Computed values

## MgAg2Au in I-4m2
DFT-r2SCAN results
colour parameter L*: 92
a*: 6
CIE b*: 14
metric chroma C*ab: 16

## CuHgInTe3 in Cm, electrons
HSE06 with spin–orbit coupling results
thermopower S with 1e+18 carriers/cm³ at 900 K: -188 uV/K
thermopower S with 1e+19 carriers/cm³ at 900 K: -139 uV/K